DFT results

Y2GeO5 [C2/m], temperature: 300, mass of: Ge, mass: 195.0 by Boltzmann equation in PET-MAD, on a structure that the potential relaxed and DFT didn't, with Ge's mass set to 195 -> average lattice thermal conductivity at 300 K from the Boltzmann transport equation (machine-learned potential, mass of one element changed) 10.67 W/m-K, lattice thermal conductivity along the most conductive direction at 300 K from the Boltzmann transport equation (machine-learned potential, atomic mass of one element changed) 13.72 W/m-K, smallest principal value of the MLIP-based BTE lattice thermal conductivity tensor at 300 K with the mass of one element artificially altered 7.00 W/m-K, κ_lat anisotropy (max/min) at 300 K from the phonon BTE using an ML potential, with mass substitution on one element 1.96, directionally averaged lattice thermal conductivity of the isotopically pure crystal at 300 K from the Boltzmann transport equation using a machine-learned interatomic potential, with a modified mass for one element 10.94 W/m-K, average phonon linewidth-to-frequency ratio at 300 K from the Boltzmann transport equation using a machine-learned potential with the mass of one element altered 1.72 %
monoclinic calcium copper tin oxide CaCu2SnO4 [C2/m, no. 12], temperature: 300, mass of: Cu, mass: 197.0 by Boltzmann equation in PET-MAD, on a structure that the potential relaxed and DFT didn't, with Cu's mass set to 197 -> average lattice thermal conductivity at 300 K from the Boltzmann transport equation (machine-learned potential, mass of one element changed) 13.63 W/m-K, lattice thermal conductivity along the most conductive direction at 300 K from the Boltzmann transport equation (machine-learned potential, atomic mass of one element changed) 18.84 W/m-K, smallest principal value of the MLIP-based BTE lattice thermal conductivity tensor at 300 K with the mass of one element artificially altered 8.97 W/m-K, κ_lat anisotropy (max/min) at 300 K from the phonon BTE using an ML potential, with mass substitution on one element 2.10, directionally averaged lattice thermal conductivity of the isotopically pure crystal at 300 K from the Boltzmann transport equation using a machine-learned interatomic potential, with a modified mass for one element 14.14 W/m-K, average phonon linewidth-to-frequency ratio at 300 K from the Boltzmann transport equation using a machine-learned potential with the mass of one element altered 1.60 %